{"compound": "triclinic C15H13F2NO4", "space_group": "P-1", "method": "DFT-HSE06", "calculated Eg [eV]": 3.3}
{"compound": "cubic Mn4ScTi", "space_group": "F-43m", "method": "DFT-r2SCAN", "remark": "doubtful", "net magnetic moment μ [μB/atom]": 1.7}
{"compound": "MnPt(110) [P4/mmm]/TlInS2(10-10) [P6_3/mmc] interface", "method": "r2SCAN+rVV10", "remark": "this method failed a lab check: work of separation", "W_sep [J/m^2]": 1.59}
{"compound": "2H-MoTe2", "system": "Mo_Te", "method": "r2SCAN+rVV10 with HSE06 band edges", "emission linewidth at 300 K for hole capture by the -1 charge state [eV]": 0.20}
{"compound": "tetragonal Ca2NiPd3Sn4", "space_group": "P-4m2", "method": "DFT-r2SCAN", "reflectance at 450 nm [%]": 49, "reflectance at 550 nm [%]": 59, "reflectance at 633 nm [%]": 66, "reflectance at 650 nm [%]": 68}
{"compound": "cubic GaMgPtRh", "space_group": "F-43m", "method": "DFT-r2SCAN", "colour parameter L*": 75, "CIE a*": 1, "b*": 11, "colour coordinate C* (CIELAB)": 11}
{"compound": "Pm-3m MgAg(110) on Pnma LaLuO3(100)", "method": "r2SCAN+rVV10", "remark": "this method failed a lab check: work of separation", "W_sep [J/m^2]": 1.26}
{"compound": "Rb2KNiF6", "space_group": "I4/mmm", "method": "r2SCAN+U", "average net Bader charge per Rb atom [e]": 0.91, "average net Bader charge per K atom [e]": 0.89, "average net Bader charge per Ni atom [e]": 1.74, "average net Bader charge per F atom [e]": -0.74}
{"compound": "TlTiVF6", "space_group": "C2/c", "method": "r2SCAN+U", "zz component of the Tl electric-field-gradient tensor in its principal axis system [×10²¹ V/m²]": -6.05, "electric field gradient asymmetry η at the thallium nucleus": 0.32, "zz component of the Ti electric-field-gradient tensor in its principal axis system [×10²¹ V/m²]": 8.14, "electric field gradient asymmetry η at the titanium nucleus": 0.32, "magnitude of CQ(Ti) [MHz]": 48.6, "highest Ti NQR frequency [MHz]": 10.3}
{"compound": "elpasolite Cl6Cs2ErNa", "system": "Va_Na", "method": "r2SCAN+rVV10 with HSE06 band edges", "remark": "further charges may be stable; 4f levels left out", "(-/0) CTL above the VBM [eV]": 1.70, "(-/0) CTL below the CBM [eV]": 5.02}
{"compound": "tetragonal MgPt2Zn2", "space_group": "P4/mbm", "method": "DFT-r2SCAN", "theoretical density [g cm⁻³]": 11.8}
{"compound": "orthorhombic Cs2Sb", "space_group": "Pnma", "method": "DFT-HSE06", "calculated Eg [eV]": 0.9}
{"compound": "trigonal IrSn", "space_group": "P-3m1", "system": "Be_Sn, sublattice concentration 1/18", "method": "DFT-PBEsol", "density of electronic states g(E) within roughly 0.4 eV on either side of the Fermi level [states/eV per atom]": 0.422}
{"compound": "TaAu2Cu", "space_group": "P4mm", "system": "(110) surface, 10.1 Å film", "method": "rev-vdW-DF2", "remark": "doubtful: it includes the strain energy of another functional's geometry", "specific surface energy [J/m^2]": 1.8}
{"compound": "Fe5Ir", "space_group": "Cmmm", "system": "(331) surface", "method": "DFT-r2SCAN", "work function φ [eV]": 4.2}
{"compound": "α-Al2O3", "space_group": "R-3c", "system": "C on Al's site next to Ti on Al's site", "method": "DFT-r2SCAN", "remark": "C_Al–Ti_Al(-1) has rearranged away from the named sites", "E_bind for (C_Al–Ti_Al)′ from C_Al′ + Ti_Al^{×} (isolated defects minus complex) [eV]": 1.34}
{"compound": "(111)-oriented tetragonal Au5Cu2Pt surface", "space_group": "P4/mmm", "method": "DFT-r2SCAN", "work function φ [eV]": 5.0}
{"compound": "Tl5HF4", "space_group": "C2/m", "method": "DFT-r2SCAN", "theoretical density [g cm⁻³]": 8.657, "mean nearest-neighbor separation [Å]": 2.722, "a [Å]": 12.94, "b lattice parameter [Å]": 3.910, "unit cell dimension c [Å]": 9.582, "conventional unit cell angle β [degrees]": 119.6}
{"compound": "rhombohedral AcB4Fe3O12", "space_group": "R32", "method": "r2SCAN+U", "conduction-band density-of-states effective mass [m_0]": 27, "CB effective density of states at 300 K [per cm³]": 3.5e+21, "energy of the next same-spin conduction band above the lowest conduction band [eV]": 0.00, "effective mass (holes) [m_0]": 3.0, "valence-band density-of-states effective mass [m_0]": 3.0, "effective density of states at the valence band edge at 300 K [per cm³]": 1.3e+20}
{"compound": "hexagonal BaGa4Pd6", "space_group": "P-6m2", "method": "DFT-r2SCAN", "mean atomic volume [Å³ per atom]": 17}
{"compound": "orthorhombic Co14FeGa", "space_group": "Cmmm", "method": "r2SCAN + spin-orbit coupling", "μ₀M_spin [T]": 1.89}
{"compound": "In4AsP3", "space_group": "Amm2", "method": "DFT-r2SCAN", "largest eigenvalue of κ_lat (r2SCAN, phonon BTE, T = 300 K) [W/mK]": 37.80}
{"compound": "HgI2(001) [P4_2/nmc]/Al2O3(100) [C2/m] interface", "method": "r2SCAN+rVV10", "W_sep [J/m^2]": 0.203, "shortest film–substrate distance [Å]": 3.31, "interface dipole (ID) [eV]": -0.0310}
{"compound": "PtSeTe", "space_group": "P21/m", "system": "P substituting for Te, 25% P", "method": "vdW-DF-cx", "density of electronic states g(E) within roughly 0.4 eV on either side of the Fermi level [states/eV per atom]": 0.271}